Computed values

1. MgY2ScN [P4/mmm]: PET-OMAD-S (machine-learned potential) unit cell volume 103.5 Å³, number of atoms in the cell 5
2. V8Cr4CoNi3 [Cmmm]: r2SCAN unit cell volume (Z = 2) 394.9 Å³, volume per atom 12.34 Å³
3. CaLaAuTe3 [C2/m]: r²SCAN+rVV10 conventional cell volume (24 atoms) 759.6 Å³
4. ScAlN2 [C2/m]: PET-MAD-S 1.6 (machine-learned potential) unit-cell volume 184.9 Å³, number of formula units Z 4, volume per atom 11.56 Å³
5. Co11Pb3Si2 [P4/mmm]: SevenNet-0 (machine-learned potential) volume of the conventional unit cell (16 atoms) 206.6 Å³, volume per atom 12.92 Å³
6. AgP2BiSe6 [R-3]: r²SCAN+D3(BJ) unit cell volume (hexagonal axes, 60 atoms) 1536 Å³, volume per atom 25.60 Å³
7. Sc2Hf5O13 [P1]: HSE06 cell volume (20 atoms) 225.4 Å³
8. ZrGeSi [Fdd2]: PBE volume of the conventional unit cell (24 atoms) 418.6 Å³
9. IrB3 [P-6m2]: PBEsol cell volume 33.64 Å³, number of formula units Z 1
10. Ag2HgSiTe2Se2 [Fmm2]: r²SCAN+rVV10 volume of the conventional unit cell 903.4 Å³, number of formula units Z 4, volume per atom 28.23 Å³
11. WV5N6 [C2/m]: MACE-MPA-0 (machine-learned potential) unit cell volume (Z = 2) 218.6 Å³
12. PbZnSSe [P4/mmm]: LDA unit cell volume (4 atoms) 87.67 Å³
13. InAl4N2P3 [R3m]: HSE06 unit-cell volume (hexagonal axes, 30 atoms) 515.1 Å³
14. LaPd3Se4 [Pm-3n]: PET-MAD-S 1.6 (machine-learned potential) volume of the unit cell 352.0 Å³, number of atoms in the cell 16
15. Pb3GeO5 [P21]: r2SCAN volume of the unit cell 310.3 Å³, number of atoms in the cell 18
16. C12H16Cl2CuN4O8 [P-1]: SCAN+rVV10 unit-cell volume (Z = 1) 397.6 Å³
17. FeB-type hafnium monosilicide: r2SCAN unit cell volume (8 atoms) 135.4 Å³
18. Sr2Ni7F18 [P-1]: PBE+U unit cell volume 330.8 Å³, number of atoms in the cell 27
19. Cs2S [P63/mmc]: PBE volume of the unit cell 240.0 Å³, number of formula units Z 2
20. LiMgZr [P4/nmm]: r2SCAN unit cell volume 130.6 Å³, number of formula units Z 2
21. Nb3Mo3Te8 [R3]: r²SCAN+rVV10 unit cell volume (hexagonal axes, Z = 3) 1108 Å³
22. Pt2SnSb [Pmma]: r2SCAN unit cell volume (8 atoms) 164.4 Å³, volume per atom 20.55 Å³
23. SnZn4SeTe4 [I4/mmm]: PET-MAD-S 1.6 (machine-learned potential) unit-cell volume 483.7 Å³, number of atoms in the cell 20, volume per atom 24.18 Å³
24. KGeP [R3m]: PBEsol cell volume (hexagonal axes, 9 atoms) 222.2 Å³